When TlBa₆TiRu₄O₁₈ (P-3m1, trigonal) is calculated with r2SCAN+rVV10 (remark: the magnetic order is undecided), the net magnetic moment is 0.00 μB per formula unit.
When PbNb6S8 (P-3) is calculated with r2SCAN+rVV10, the magnetic moment is 0.00 μB per formula unit.